DFT results

L12 YPd3 (Pm-3m) by r2SCAN -> absolute Raman scattering efficiency of the strongest line 0 ×10⁻⁹ per cm per sr, Raman scattering efficiency dS/dΩ summed over all modes 0 ×10⁻⁹ per cm per sr